First-principles data

At the r2SCAN with HSE06 band edges level, Cr at the In position in corundum-type In$_2$O$_3$ in R-3c (growth conditions giving the lowest defect formation energy) shows a formation energy with Fermi level at valence band top (charge +3) of -3.66 eV, a formation energy with Fermi level at valence band top (charge +2) of -2.71 eV, a formation energy with Fermi level at valence band top (charge +1) of -1.41 eV and a formation energy with Fermi level at valence band top (charge 0) of 0.46 eV.